Compound	Symmetry	Method	Result
rutile-type CoF2	-	DFT-PBEsol	unit cell volume (6 atoms) 67.67 Å³
TiMoCu2	Pmn21	EAM (force field)	unit cell volume 116.6 Å³; number of formula units Z 2
InP8N14	Pmm2, orthorhombic	DFT-HSE06	cell volume (46 atoms) 591.6 Å³
Ba4TiBi4	P4_2/nmc, tetragonal	r2SCAN+rVV10	unit cell volume (Z = 2) 753.8 Å³